DFT results

compound  space group  theory  highest Γ phonon frequency (with NAC) [cm⁻¹]
monoclinic K$_3$YF$_6$  -  HSEsol  478
Co3O4  Fd-3m  revPBE  608
1T-ZrS$_2$  P$\bar{3}$m1, #164  PBEsol, harmonic, on the crystal relaxed again in that  342
rhombohedral Ba$_3$V$_2$O$_8$  R$\bar{3}$m, #166  RPBE  888
monoclinic ZrS$_3$  P2$_1$/m, #11  revPBE  525
sulvanite Cu3VS4  P-43m  B3LYP  458